First-principles data

According to HSE06+SOC, holes in the valence band of triclinic Li<sub>4</sub>WO<sub>5</sub> (P-1) has a thermopower S with 1e+18 carriers/cm³ at 900 K of 862 uV/K, a thermopower S with 1e+19 carriers/cm³ at 900 K of 664 uV/K, a thermopower S with 1e+20 carriers/cm³ at 900 K of 466 uV/K and a thermopower S with 1e+21 carriers/cm³ at 900 K of 268 uV/K.